## FrMnF3 (P63/mmc), element: Mn
r2SCAN+U+V results
mean U by linear response in r2SCAN: 4.15 eV
mean V to the ligands by linear response in r2SCAN: 0.83 eV